Computed values

LuAlLa2O6 (Pm)
functional: DFT (PBEsol)
cell volume (10 atoms): 162.5 Å³
volume per atom: 16.25 Å³